Computed values

wurtzite BeSe (P6_3mc, No. 186), temperature: 300 / Boltzmann equation in r2SCAN+rVV10 / mean lattice thermal conductivity in r2SCAN with dispersion forces at 300 K 85.3 W/(m K) / lattice thermal conductivity in its worst direction at 300 K by the Boltzmann equation in r2SCAN 83.93 W/(m K) / ratio of the best direction's lattice thermal conductivity to the worst's at 300 K by the Boltzmann equation in r2SCAN 1.03 / mean width of the phonons, as a share of their frequency, at 300 K by the Boltzmann equation in r2SCAN 0.19 % / share of the lattice thermal conductivity that is tunnelling between modes at 300 K by the Boltzmann equation in r2SCAN 0.04 %
BeCdSe2 (I-42d, No. 122), temperature: 300 / Boltzmann equation in r2SCAN+rVV10 / mean lattice thermal conductivity in r2SCAN with dispersion forces at 300 K 7.4 W/(m K) / lattice thermal conductivity in its worst direction at 300 K by the Boltzmann equation in r2SCAN 6.39 W/(m K) / ratio of the best direction's lattice thermal conductivity to the worst's at 300 K by the Boltzmann equation in r2SCAN 1.24 / mean width of the phonons, as a share of their frequency, at 300 K by the Boltzmann equation in r2SCAN 0.88 % / share of the lattice thermal conductivity that is tunnelling between modes at 300 K by the Boltzmann equation in r2SCAN 1.55 %